Calculated properties

PBEsol+D3(BJ) gives Cd4S3Se in Pc (remark: doubtful: it includes the strain energy of another functional's geometry) a ΔE vs. Pmn21 order of 1.319 meV atom⁻¹.